- LuRu2Si2 [No. 139]: r2SCAN imaginary part of the dielectric constant due to interband transitions at 3 eV 10, imaginary part of the dielectric constant due to interband transitions at 5 eV 8.3
- KGaGeTe3 [No. 63]: r2SCAN+rVV10 imaginary part of the dielectric constant due to interband transitions at 3 eV 13, imaginary part of the dielectric constant due to interband transitions at 5 eV 9.1
- Co2AuS4 [Fd-3m]: r2SCAN imaginary part of the dielectric constant due to interband transitions at 0.5 eV 44, imaginary part of the dielectric constant due to interband transitions at 0.75 eV 5.9, imaginary part of the dielectric constant due to interband transitions at 1 eV 4.0, imaginary part of the dielectric constant due to interband transitions at 1.25 eV 8.4, imaginary part of the dielectric constant due to interband transitions at 1.5 eV 16, imaginary part of the dielectric constant due to interband transitions at 2 eV 18
- AgZn3 [No. 59]: r2SCAN imaginary part of the dielectric constant due to interband transitions at 0.5 eV 58, imaginary part of the dielectric constant due to interband transitions at 0.75 eV 25, imaginary part of the dielectric constant due to interband transitions at 1 eV 12, imaginary part of the dielectric constant due to interband transitions at 1.25 eV 9.2, imaginary part of the dielectric constant due to interband transitions at 1.5 eV 9.4, imaginary part of the dielectric constant due to interband transitions at 2 eV 27
- Ti5Si2As2 [No. 64]: r2SCAN imaginary part of the dielectric constant due to interband transitions at 0.5 eV 75, imaginary part of the dielectric constant due to interband transitions at 0.75 eV 50, imaginary part of the dielectric constant due to interband transitions at 1 eV 37, imaginary part of the dielectric constant due to interband transitions at 1.25 eV 27, imaginary part of the dielectric constant due to interband transitions at 1.5 eV 22, imaginary part of the dielectric constant due to interband transitions at 2 eV 14
- LaScAs [No. 129]: r2SCAN+rVV10 imaginary part of the dielectric constant due to interband transitions at 3 eV 10, imaginary part of the dielectric constant due to interband transitions at 5 eV 8.8
- MoAl [No. 227]: r2SCAN imaginary part of the dielectric constant due to interband transitions at 0.5 eV 67, imaginary part of the dielectric constant due to interband transitions at 0.75 eV 64, imaginary part of the dielectric constant due to interband transitions at 1 eV 51, imaginary part of the dielectric constant due to interband transitions at 1.25 eV 50, imaginary part of the dielectric constant due to interband transitions at 1.5 eV 39, imaginary part of the dielectric constant due to interband transitions at 2 eV 18
- La6Mg2CoRu [No. 225]: r2SCAN imaginary part of the dielectric constant due to interband transitions at 0.5 eV 76, imaginary part of the dielectric constant due to interband transitions at 0.75 eV 50, imaginary part of the dielectric constant due to interband transitions at 1 eV 40, imaginary part of the dielectric constant due to interband transitions at 1.25 eV 23, imaginary part of the dielectric constant due to interband transitions at 1.5 eV 18, imaginary part of the dielectric constant due to interband transitions at 2 eV 14
- Y3Sb2Se [No. 164]: r2SCAN+rVV10 imaginary part of the dielectric constant due to interband transitions at 3 eV 9.6, imaginary part of the dielectric constant due to interband transitions at 5 eV 8.9
- LaScHfIr2 [No. 119]: r2SCAN imaginary part of the dielectric constant due to interband transitions at 3 eV 16, imaginary part of the dielectric constant due to interband transitions at 5 eV 11
- PtRhTe2 [R3m]: r2SCAN+rVV10 imaginary part of the dielectric constant due to interband transitions at 0.5 eV 51, imaginary part of the dielectric constant due to interband transitions at 0.75 eV 34, imaginary part of the dielectric constant due to interband transitions at 1 eV 33, imaginary part of the dielectric constant due to interband transitions at 1.25 eV 28, imaginary part of the dielectric constant due to interband transitions at 1.5 eV 21, imaginary part of the dielectric constant due to interband transitions at 2 eV 18
- PdTe2 [No. 64]: r2SCAN+rVV10 imaginary part of the dielectric constant due to interband transitions at 3 eV 8.1, imaginary part of the dielectric constant due to interband transitions at 5 eV 3.6
- Mn2Si [P-62m]: r2SCAN imaginary part of the dielectric constant due to interband transitions at 0.5 eV 35, imaginary part of the dielectric constant due to interband transitions at 0.75 eV 32, imaginary part of the dielectric constant due to interband transitions at 1 eV 30, imaginary part of the dielectric constant due to interband transitions at 1.25 eV 34, imaginary part of the dielectric constant due to interband transitions at 1.5 eV 28, imaginary part of the dielectric constant due to interband transitions at 2 eV 20
- La2CuAu [No. 11]: r2SCAN imaginary part of the dielectric constant due to interband transitions at 3 eV 7.3, imaginary part of the dielectric constant due to interband transitions at 5 eV 5.2
- ScAgAl2 [No. 62]: r2SCAN imaginary part of the dielectric constant due to interband transitions at 3 eV 14, imaginary part of the dielectric constant due to interband transitions at 5 eV 9.3
- Ca2Cu2Ga [No. 71]: r2SCAN imaginary part of the dielectric constant due to interband transitions at 3 eV 4.9, imaginary part of the dielectric constant due to interband transitions at 5 eV 5.0
- Mo3Rh4 [No. 71]: r2SCAN imaginary part of the dielectric constant due to interband transitions at 0.5 eV 103, imaginary part of the dielectric constant due to interband transitions at 0.75 eV 65, imaginary part of the dielectric constant due to interband transitions at 1 eV 63, imaginary part of the dielectric constant due to interband transitions at 1.25 eV 52, imaginary part of the dielectric constant due to interband transitions at 1.5 eV 54, imaginary part of the dielectric constant due to interband transitions at 2 eV 41
- ordered Hf2Ge0.5Si0.5 [No. 97]: r2SCAN imaginary part of the dielectric constant due to interband transitions at 3 eV 16, imaginary part of the dielectric constant due to interband transitions at 5 eV 9.0
- YbSi2 [No. 141]: r2SCAN imaginary part of the dielectric constant due to interband transitions at 3 eV 11, imaginary part of the dielectric constant due to interband transitions at 5 eV 9.2
- Mg5Ga2 [No. 72]: r2SCAN imaginary part of the dielectric constant due to interband transitions at 3 eV 11, imaginary part of the dielectric constant due to interband transitions at 5 eV 1.9
- NiIr2Cu [No. 99]: r2SCAN imaginary part of the dielectric constant due to interband transitions at 0.5 eV 136, imaginary part of the dielectric constant due to interband transitions at 0.75 eV 98, imaginary part of the dielectric constant due to interband transitions at 1 eV 108, imaginary part of the dielectric constant due to interband transitions at 1.25 eV 75, imaginary part of the dielectric constant due to interband transitions at 1.5 eV 50, imaginary part of the dielectric constant due to interband transitions at 2 eV 32
- Sr2LaZn [No. 99]: r2SCAN imaginary part of the dielectric constant due to interband transitions at 0.5 eV 53, imaginary part of the dielectric constant due to interband transitions at 0.75 eV 37, imaginary part of the dielectric constant due to interband transitions at 1 eV 41, imaginary part of the dielectric constant due to interband transitions at 1.25 eV 22, imaginary part of the dielectric constant due to interband transitions at 1.5 eV 24, imaginary part of the dielectric constant due to interband transitions at 2 eV 12
- La2AuZn3 [No. 25]: r2SCAN imaginary part of the dielectric constant due to interband transitions at 0.5 eV 96, imaginary part of the dielectric constant due to interband transitions at 0.75 eV 55, imaginary part of the dielectric constant due to interband transitions at 1 eV 38, imaginary part of the dielectric constant due to interband transitions at 1.25 eV 29, imaginary part of the dielectric constant due to interband transitions at 1.5 eV 22, imaginary part of the dielectric constant due to interband transitions at 2 eV 13
- TiFeZn [I4mm]: r2SCAN imaginary part of the dielectric constant due to interband transitions at 0.5 eV 9.5, imaginary part of the dielectric constant due to interband transitions at 0.75 eV 27, imaginary part of the dielectric constant due to interband transitions at 1 eV 29, imaginary part of the dielectric constant due to interband transitions at 1.25 eV 25, imaginary part of the dielectric constant due to interband transitions at 1.5 eV 22, imaginary part of the dielectric constant due to interband transitions at 2 eV 22
- BaMg2Ga [No. 63]: r2SCAN imaginary part of the dielectric constant due to interband transitions at 0.5 eV 30, imaginary part of the dielectric constant due to interband transitions at 0.75 eV 24, imaginary part of the dielectric constant due to interband transitions at 1 eV 25, imaginary part of the dielectric constant due to interband transitions at 1.25 eV 23, imaginary part of the dielectric constant due to interband transitions at 1.5 eV 24, imaginary part of the dielectric constant due to interband transitions at 2 eV 22
- AgSbSeS [No. 123]: r2SCAN imaginary part of the dielectric constant due to interband transitions at 0.5 eV 77, imaginary part of the dielectric constant due to interband transitions at 0.75 eV 61, imaginary part of the dielectric constant due to interband transitions at 1 eV 49, imaginary part of the dielectric constant due to interband transitions at 1.25 eV 38, imaginary part of the dielectric constant due to interband transitions at 1.5 eV 27, imaginary part of the dielectric constant due to interband transitions at 2 eV 18
- Y5Si2Sb2 [Cmce]: r2SCAN+rVV10 imaginary part of the dielectric constant due to interband transitions at 0.5 eV 25, imaginary part of the dielectric constant due to interband transitions at 0.75 eV 17, imaginary part of the dielectric constant due to interband transitions at 1 eV 17, imaginary part of the dielectric constant due to interband transitions at 1.25 eV 12, imaginary part of the dielectric constant due to interband transitions at 1.5 eV 14, imaginary part of the dielectric constant due to interband transitions at 2 eV 16
- Pt2ZrGe [Cmcm]: r2SCAN imaginary part of the dielectric constant due to interband transitions at 3 eV 17, imaginary part of the dielectric constant due to interband transitions at 5 eV 9.8
- La3Au2Zn2Si4 [No. 71]: r2SCAN imaginary part of the dielectric constant due to interband transitions at 3 eV 15, imaginary part of the dielectric constant due to interband transitions at 5 eV 8.8
- Y2RuIr3Ge4 [P-4m2]: r2SCAN imaginary part of the dielectric constant due to interband transitions at 3 eV 11, imaginary part of the dielectric constant due to interband transitions at 5 eV 8.5
- Ag4BiP10 [R3m]: r2SCAN imaginary part of the dielectric constant due to interband transitions at 3 eV 11, imaginary part of the dielectric constant due to interband transitions at 5 eV 11
- Y2ZrGa9 [No. 123]: r2SCAN imaginary part of the dielectric constant due to interband transitions at 3 eV 15, imaginary part of the dielectric constant due to interband transitions at 5 eV 7.5